Compound; Space group; Theory; Result
tetragonal La2Ni5C3; P4/mbm, tetragonal; r2SCAN; "shear modulus 53.3 GPa; Young's modulus 143 GPa; Poisson ratio 0.34; density 7.32 g/cm³; hydrostatic bulk modulus 147 GPa; universal anisotropy index 0.97"
SrLa2O4; Pnma; r2SCAN; "shear modulus 43 GPa; Young's modulus 111 GPa"